Formula; Space group; Functional; Volume of the conventional unit cell (6 atoms) [Å³]
AcAuSn; P63mc, No. 186; r2SCAN; 174.1